Simulation summary

compound	symmetry	system	method	atomic volume [A^3/atom]
Pb₂TlKCl₆	R3	(10-10) biaxial strain, ε = +3%	DFT-LDA	30.5
TiSr₃SiO₇	I4mm	-	DFT (PBEsol)	11.9
ScInAl2N4	P-4m2	at 15 GPa	DFT-LDA	11.4
Ga₃AuCu₄La₂	P-4m2	-	r2SCAN meta-GGA	18.6